DFT results

r²SCAN predicts that CaY3H8 [Pm-3m, cubic] has a net magnetic moment of 0.00 μB/formula unit.